Calculated properties

Crystal	Symmetry	System	Functional	Remark	Result
tetragonal AuHfIrSc	#99	-	DFT (r2SCAN)	-	bare plasma frequency ωpl 4.55 eV; Fermi-surface rms average of vF 4.38 ×10⁵ m/s; λ × ρ0 11.5 ×10⁻¹⁶ Ω m²; plasma frequency along the direction where it is lowest 3.88 eV; maximum plasma frequency 4.85 eV; product of bulk resistivity and mean free path (ρ0λ) along the optimal axis 10.2 ×10⁻¹⁶ Ω m²
tetragonal AuNb8	#139	ε_biax = +2% in the (001) plane	LDA (VWN)	-	DOS within ~0.2 eV of EF 0.909 states/eV per atom
monoclinic Pb3Te6ThTl2	#12	-	r2SCAN+rVV10	-	V/N 35.4 Å3/atom
monolayer MoTe2 on TaC(100)	-	-	r2SCAN+rVV10	-	work of separation without relaxation 0.864 J/m²; vertical separation dz at the interface 3.04 angstrom; WF of the contact 3.63 eV
monoclinic UB2O6 (uranyl metaborate)	#15	two-dimensional structure, 2-layer-thick film	r2SCAN+D4	-	E_vac − E_VBM 8.28 eV
monoclinic Ho3PrS6	#11	point defect Mg_Pr, in the growth regime where the defect forms most readily	r2SCAN with HSE06 band edges	-	defect formation energy at the valence band maximum (q = +1) 1.12 eV; defect formation energy at the valence band maximum (q = -1) 2.05 eV
monoclinic Au8Cu2Pt	#12	-	DFT (r2SCAN)	-	average Bader volume of Pt 17.3 Å³; average Bader volume of Cu 11.2 Å³; average Bader volume of Au 17.4 Å³
TeSe2	C2	-	r2SCAN+D3(BJ)	without LO-TO splitting	ω_max(Γ) 199 cm⁻¹